Simulation summary

Formula & Space group & Functional & Result \\
\hline
Na4Mn3CrS8 & C2/m & DFT (r2SCAN) & cell volume V 582.4 Å³; number of formula units Z 2; volume per atom 18.20 Å³ \\
tetragonal Ir2Be2Zn & No. 127 & DFT (r2SCAN) & cell volume V (Z = 2) 112.8 Å³ \\
trigonal K3NaAg8 & No. 156 & PET-OMat-S (machine-learned potential) & cell volume V 290.2 Å³; number of formula units Z 1; volume per atom 24.18 Å³ \\
YPtAs-type BaPtAs & - & r2SCAN+rVV10 & cell volume V (Z = 4) 307.4 Å³ \\